{"formula": "EuSbO₄", "sg": "C2/c, No. 15", "xc": "r2SCAN", "unit cell volume [Å³]": 303.4, "number of atoms in the cell": 24}
{"formula": "Nb₂RuH", "sg": "I4/mcm, No. 140", "xc": "r2SCAN", "cell volume V [Å³]": 214.2, "number of atoms in the cell": 16, "volume per atom [Å³]": 13.39}